First-principles data

PdGe2Se2S2 (P2/m) by r2SCAN+rVV10 → conventional cell volume (Z = 1) 162.8 Å³, volume per atom 23.25 Å³